Simulation summary

Crystal  Theory  Remark  Result
amorphous Si68B20Mg12 oxynitride with 55% N  r2SCAN with HSE06's shift  a learned potential made the glass  theoretical Tauc gap 4.98 eV; refractive index at 633 nm 1.778
amorphous Ge₁₆Te₂₀Se₆₄ (at.%)  r2SCAN with HSE06's shift  a learned potential made the glass; this method failed a lab check: Tauc gap, between like materials  theoretical Tauc gap 1.230 eV
amorphous Ti51W22Si15Nb12 oxide  r2SCAN with HSE06's shift  a learned potential made the glass  theoretical Tauc gap 4.06 eV; refractive index at 633 nm 2.148
amorphous (SiO₂)₀.₈₉(GeO₂)₀.₁₁  r2SCAN with HSE06's shift  a learned potential made the glass  theoretical Tauc gap 5.878 eV; refractive index at 633 nm 1.490
amorphous (TiO₂)₀.₉₀₇(Nb₂O₅)₀.₀₉₃  r2SCAN with HSE06's shift  a learned potential made the glass  theoretical Tauc gap 3.992 eV; refractive index at 633 nm 2.424
amorphous (In₂O₃)₀.₄₇₁(WO₃)₀.₂₉₄(ZnO)₀.₂₃₅  r2SCAN with HSE06's shift  a learned potential made the glass  theoretical Tauc gap 3.216 eV; refractive index at 633 nm 2.112
amorphous Zr52La48 oxide  r2SCAN with HSE06's shift  a learned potential made the glass  theoretical Tauc gap 5.272 eV; refractive index at 633 nm 2.099
amorphous (La₂O₃)₀.₅₇₅(SrO)₀.₄₂₅  r2SCAN with HSE06's shift  a learned potential made the glass  theoretical Tauc gap 4.592 eV; refractive index at 633 nm 2.014
amorphous (SiO₂)₀.₄₇₁(Al₂O₃)₀.₂₀₃(TiO₂)₀.₂₂₂(Na₂O)₀.₁₀₅  r2SCAN with HSE06's shift  a learned potential made the glass  theoretical Tauc gap 4.735 eV; refractive index at 633 nm 1.638
amorphous P11Se89  r2SCAN with HSE06's shift  a learned potential made the glass; this method failed a lab check: Tauc gap, between like materials  theoretical Tauc gap 1.55 eV
amorphous HfSiZrOxNy (Hf:Si:Zr = 64:20:16, O:N = 88:12)  r2SCAN with HSE06's shift  a learned potential made the glass  theoretical Tauc gap 4.234 eV; refractive index at 633 nm 2.091
amorphous Si59B41 oxynitride with 25% N  r2SCAN with HSE06's shift  a learned potential made the glass  theoretical Tauc gap 5.894 eV; refractive index at 633 nm 1.585
amorphous Ge₁₆As₃₁Se₅₃ (at.%)  r2SCAN with HSE06's shift  a learned potential made the glass; this method failed a lab check: Tauc gap, between like materials  theoretical Tauc gap 1.520 eV
amorphous Si53Zn36Zr11 oxide  r2SCAN with HSE06's shift  a learned potential made the glass  theoretical Tauc gap 5.200 eV; refractive index at 633 nm 1.683
amorphous Ge₃₂Si₂₉Te₃₉ (at.%)  r2SCAN with HSE06's shift  a learned potential made the glass; this method failed a lab check: Tauc gap, between like materials  theoretical Tauc gap 0.658 eV
amorphous (Ta₂O₅)₀.₄₀₈(PbO)₀.₅₉₂  r2SCAN with HSE06's shift  a learned potential made the glass  theoretical Tauc gap 4.096 eV; refractive index at 633 nm 2.224
amorphous (HfO₂)₀.₉₀₇(La₂O₃)₀.₀₅₅(Sc₂O₃)₀.₀₃₈  r2SCAN with HSE06's shift  a learned potential made the glass  theoretical Tauc gap 5.501 eV; refractive index at 633 nm 2.082
amorphous (TiO₂)₀.₇₂₂(La₂O₃)₀.₁₈₃(SiO₂)₀.₀₉₅  r2SCAN with HSE06's shift  a learned potential made the glass  theoretical Tauc gap 4.441 eV; refractive index at 633 nm 2.147
amorphous Hf₀.₄₆Al₀.₃₅Zr₀.₁₉O₁.₈₂₅  r2SCAN with HSE06's shift  a learned potential made the glass  theoretical Tauc gap 5.360 eV; refractive index at 633 nm 2.009
amorphous Al₀.₅₄La₀.₄₆O₁.₀₉₁N₀.₂₇₃  r2SCAN with HSE06's shift  a learned potential made the glass  theoretical Tauc gap 3.970 eV; refractive index at 633 nm 2.003
amorphous Ge₁₈Sb₂₆Te₉S₄₇ (at.%)  r2SCAN with HSE06's shift  a learned potential made the glass; this method failed a lab check: Tauc gap, between like materials  theoretical Tauc gap 1.15 eV